Calculated properties

compound, symmetry, theory, result
SnAu2Ga2, P3m1, r²SCAN, cell volume V 106.4 Å³; number of formula units Z 1
Cr15Ca16AsO48, P-1, r2SCAN+U, cell volume V 839.2 Å³; number of atoms in the cell 80; volume per atom 10.49 Å³
Ga2Hf, I4_1/amd, PBEsol, cell volume V 404.6 Å³; number of atoms in the cell 24
LuMoN3, Ama2, HSE06, cell volume V (Z = 4) 280.2 Å³
KRb3Cs2Br6, Cmmm, PBE, cell volume V (24 atoms) 917.8 Å³; volume per atom 38.24 Å³
Al2GaInN4, P-42m, r2SCAN+D3(BJ), cell volume V 94.41 Å³; number of formula units Z 1; volume per atom 11.80 Å³
Zr2La2O7 pyrochlore, -, optB88-vdW, cell volume V (Z = 8) 1272 Å³; volume per atom 14.45 Å³
Tm2ErK3Se6, C2/m, r2SCAN+rVV10, cell volume V 664.8 Å³; number of formula units Z 2
Hg3O2, P2_1/c, r2SCAN+rVV10, cell volume V 183.3 Å³; number of atoms in the cell 10; volume per atom 18.33 Å³
Ni3Ta2S8, Pbam, r2SCAN+rVV10, cell volume V (Z = 2) 472.4 Å³
Cu3NaO4, Pm-3n, r2SCAN+U, cell volume V 159.5 Å³; number of atoms in the cell 16
KBr, Pm-3m, r2SCAN+rVV10, cell volume V (Z = 1) 60.78 Å³
ZrS2, R-3m, r2SCAN+D3(BJ), cell volume V (hexagonal axes) 619.0 Å³; number of formula units Z 9
CrAuAl2, Cmmm, r²SCAN, cell volume V (160 atoms) 2666 Å³; volume per atom 16.66 Å³
TiNi5Co, I4mm, PET-OMat-S (machine-learned potential), cell volume V (Z = 2) 160.6 Å³
SnSi2O6, C222, PET-OMAD-S (machine-learned potential), cell volume V (Z = 2) 291.9 Å³